We ran r2SCAN+rVV10 on cubic SnTe(110) with a hexagonal Dy(10-11) overlayer and found that its shortest distance across is 2.91 Å and its interface dipole is -1.13 eV.
We ran r2SCAN meta-GGA on FeTc3O12 (space group R3c) and found that its energy above hull is 0.0 meV/atom, its cohesive energy is 5.06 eV/atom and its density is 3.13 g/cm³.